formula, symmetry, method, result
Ca2Pd3As3, Immm, DFT (r2SCAN), resistivity times mean free path along worst axis 54.4 ×10⁻¹⁶ Ω m²
Ca2ZnP, Amm2, DFT (r2SCAN), resistivity times mean free path along worst axis 294 ×10⁻¹⁶ Ω m²
MoPt6Al, "P4/mmm, No. 123", DFT (r2SCAN), resistivity times mean free path along worst axis 27.2 ×10⁻¹⁶ Ω m²; spin polarisation of current 49 %
ordered Ta0.5Nb0.5NiB, "Amm2, No. 38", DFT (r2SCAN), resistivity times mean free path along worst axis 37.0 ×10⁻¹⁶ Ω m²
La5Pd2Ge, "I4/mcm, No. 140", DFT (r2SCAN), resistivity times mean free path along worst axis 52.2 ×10⁻¹⁶ Ω m²; spin polarisation of current 4 %
La3Au7Ga4, "C2/m, No. 12", DFT (r2SCAN), resistivity times mean free path along worst axis 27.9 ×10⁻¹⁶ Ω m²
HfNbZn, "Amm2, No. 38", DFT (r2SCAN), resistivity times mean free path along worst axis 21.5 ×10⁻¹⁶ Ω m²
Ca4ScTe5, "I4/mmm, No. 139", r²SCAN+rVV10, resistivity times mean free path along worst axis 292 ×10⁻¹⁶ Ω m²